crystal & space group & functional & remark & result \\
\hline
orthorhombic U2OSe2 & #62 & r2SCAN+rVV10 & - & volume of the unit cell (Z = 4) 463.8 Å³ \\
hexagonal TlI & #194 & r2SCAN+rVV10 & - & volume of the unit cell (4 atoms) 167.9 Å³ \\
tetragonal MgSr3O4 & #123 & SevenNet-0 (machine-learned potential) & - & volume of the unit cell (8 atoms) 128.1 Å³ \\
tetragonal SnCuP2 & #122 & PET-MAD-S 1.6 (machine-learned potential) & - & volume of the unit cell 337.8 Å³; number of atoms in the cell 16; volume per atom 21.11 Å³ \\
hexagonal NiFeTh2I & #187 & r2SCAN & - & volume of the unit cell 128.0 Å³; number of atoms in the cell 5 \\
tetragonal ordered Sc0.5Ga0.5N & #141 & MACE-MPA-0 (machine-learned potential) & - & volume of the unit cell (16 atoms) 170.6 Å³; volume per atom 10.66 Å³ \\
monoclinic Sn3Ge7C2 & #8 & PBEsol & - & volume of the unit cell 494.2 Å³; number of formula units Z 2 \\
triclinic TiYO3 & #2 & r2SCAN+U & - & volume of the unit cell 259.2 Å³; number of formula units Z 4; volume per atom 12.96 Å³ \\
trigonal Sn2Au2LaBa & #164 & r2SCAN & - & volume of the unit cell 173.4 Å³; number of formula units Z 1; volume per atom 28.90 Å³ \\
hexagonal Pb2InMgNa4 & #187 & PBE & - & volume of the unit cell 244.9 Å³; number of formula units Z 1 \\
orthorhombic AlGaCuZr & #47 & HSE12s & - & volume of the unit cell 65.34 Å³; number of atoms in the cell 4; volume per atom 16.33 Å³ \\
tetragonal Mn2PdFeN & #123 & MS-PBEl & doubtful & volume of the unit cell (5 atoms) 61.25 Å³ \\
cubic AlCoTi2 & #216 & SevenNet-0 (machine-learned potential) & - & volume of the unit cell (16 atoms) 230.5 Å³ \\
hexagonal VK3O4 & #173 & r2SCAN & - & volume of the unit cell (16 atoms) 360.0 Å³; volume per atom 22.50 Å³ \\
orthorhombic ordered Ge0.75Si0.25O2 & #65 & r2SCAN & - & volume of the unit cell (24 atoms) 213.8 Å³ \\
W8Pd & I4/mmm & PET-MAD-S 1.6 (machine-learned potential) & - & volume of the unit cell (Z = 2) 286.2 Å³ \\